La3Zn2 in Immm by PET-OMat-S (machine-learned potential) => volume of the conventional unit cell (Z = 2) 285.3 Å³
Nb2Co3Rh3 in Fmmm by HSEsol => cell volume 405.8 Å³, number of formula units Z 4
BaZn2P2 in I4/mmm by HSEsol => volume of the conventional unit cell 207.2 Å³, number of formula units Z 2
Cd3Hg2S4Se in I-4m2 by r²SCAN => cell volume V 528.0 Å³, number of formula units Z 2, volume per atom 26.40 Å³
Ti6IrCu in Pm-3 by SevenNet-l3i5 (machine-learned potential) => cell volume 125.1 Å³, number of atoms in the cell 8
Al4AsSb3 in Pc by GGA-PBEsol => volume of the conventional unit cell 441.8 Å³, number of atoms in the cell 16
TaW3Ru2 in Cmm2 by HSE => volume of the conventional unit cell (Z = 2) 184.5 Å³, volume per atom 15.37 Å³
IrGaSi in Cmce by r²SCAN => cell volume V (Z = 16) 719.0 Å³
potassium metaarsenate in P212121 by r²SCAN => unit cell volume 351.4 Å³, number of atoms in the cell 20
ScVWO7 in P-1 by r²SCAN+rVV10 => cell volume V 247.6 Å³, number of formula units Z 2
calcium hexafluorotitanate in C2/m by GGA-PBEsol => volume of the unit cell (Z = 2) 278.2 Å³, volume per atom 17.39 Å³
Rb2GeCl4 in I4/mmm by r²SCAN => volume of the conventional unit cell (Z = 2) 445.3 Å³
half-Heusler ErPdBi by r²SCAN0 => conventional cell volume (12 atoms) 287.5 Å³, volume per atom 23.96 Å³
NaAg2AsS4 in I-42m by DFT-LDA => cell volume V 353.3 Å³, number of atoms in the cell 16
LaNiPd3In in R3m by GGA-PBEsol => conventional cell volume (hexagonal axes, Z = 3) 314.4 Å³
Ba3Si4P6 in P21/m by r²SCAN => unit-cell volume 633.4 Å³, number of formula units Z 2